Calculated properties

formula & space group & case & functional & remark & result \\
\hline
SrVSeO6 & P-31c & at 600 K & r²SCAN & - & κ$_L$,a 2.9 W/m-K; lattice thermal conductivity along [010] 2.9 W/m-K; κ$_{lat}$ (c axis) 1.8 W/m-K \\
LaCu$_2$(0001)/Ag$_2$BaS$_2$(0001) & - & - & r2SCAN+rVV10 with HSE06 band edges & this method failed a lab check: a barrier's change between two metals on one substrate & n-type Schottky barrier height 0.50 eV; p-type Schottky barrier height 1.48 eV \\
scheelite strontium tungstate & I4$_1$/a, no. 88 & (101) surface, 14.8 Å thin film & MACE-MPA-0 (machine-learned potential) & - & surface energy per unit area 0.7 J m⁻² \\
lithium monoboride & P6$_3$/mmc, no. 194 & - & r2SCAN+SOC & - & V/N 11 Å³ per atom \\
Np$_2$AmO$_6$ & P$\bar{3}$m1, no. 164 & - & r²SCAN & - & local magnetic moment on Np 2.45 μB; local magnetic moment on Am 5.16 μB \\
PbInTiBr$_6$ & P1, no. 1 & - & HSE06 & - & calculated E$_{gap}$ 2.2 eV \\
Si$_2$CN$_4$ & Aea2, no. 41 & Sn atom occupying a C lattice site, 1 of 4 replaced & vdW-DF3-opt1 & - & calculated widest DOS gap near the Fermi level E$_F$ 1.962 eV; calculated energy gap between occupied and unoccupied states 1.962 eV \\
Al$_5$C$_3$N & P6$_3$mc, no. 186 & C vacancy, Wyckoff position 2b at (1/3, 2/3, 0.98) & r2SCAN with HSE06 band edges & further charges may be stable & emission FWHM at 300 K for hole capture in charge state +1 0.47 eV \\
BaPdP & P2$_1$3, no. 198 & - & r²SCAN & - & σ$_{abs}$/V for a small spherical nanoparticle in water at λ = 400–700 nm 16 μm²/μm³; σ$_{abs}$/V for a small spherical nanoparticle in water at λ = 700–1350 nm 8.2 μm²/μm³ \\
ZnSc$_2$GeO$_6$ & R3, no. 146 & - & r²SCAN & - & shear elastic modulus 70.8 GPa; tensile modulus 184 GPa; Poisson coefficient 0.30; calculated density 4.99 g cm⁻³; incompressibility K 147 GPa; elastic anisotropy (universal index) 0.56 \\
Ti3TaGa2C2 & P3m1 & (11-20) surface, 4.6 Å film & r²SCAN & - & calculated E$_{gap}$ 0.0 eV \\
Li$_2$BaMg(PO$_4$)$_2$ & P$\bar{3}$, no. 147 & - & r²SCAN & - & low-frequency dielectric constant 8 \\